| Crystal | Symmetry | System | Functional | Remark | Result |
|---|---|---|---|---|---|
| MgSn2O5 | Cmcm | Al on Sn's site | r²SCAN with HSE06 band edges | - | no. of unpaired electrons for defect charge +1 0.00; no. of unpaired electrons for defect charge 0 1; no. of unpaired electrons for defect charge -1 0.00 |
| Cs5Nb2S4Cl9 | Immm, No. 71 | Cs monovacancy, Wyckoff position 2a (0, 0, 0) | r²SCAN+rVV10 with HSE06 band edges | further charges may be stable | no. of unpaired electrons for defect charge 0 1; no. of unpaired electrons for defect charge -1 0.00 |